Computed values

When BeAl2SiN4 (Pmn21) is calculated with MPB, on r²SCAN with the gap of HSE06, the minimum pitch between two waveguides at 450 nm is 795 nm.